Simulation summary

Ac2Mo2O7 [I41/a, #88]; r2SCAN+U; E_f: -2.9 eV/atom
CaV(BO3)2 [P-1, #2]; r2SCAN+U; nearest-neighbour B–O distance: 1.36 Å; nearest-neighbour V–O distance: 1.89 Å; nearest-neighbour Ca–O distance: 2.37 Å
kyawthuite (BiSbO4) [C2/c]; r2SCAN meta-GGA; specific heat capacity at constant volume cV (T = 298 K): 0.295 J/g·K
C54-TiSi2, T/K = 600; r2SCAN meta-GGA (remark: metallic, and in good metals electrons carry most of the heat; by r2SCAN, their part is 66 W/(m K) at 300 K; the lattice part leaves out scattering by electrons, so may be too high); lattice thermal conductivity κL in the a direction: 13 W/m-K; lattice thermal conductivity along the b axis: 11 W/m-K; phonon thermal conductivity parallel to c: 18 W/m-K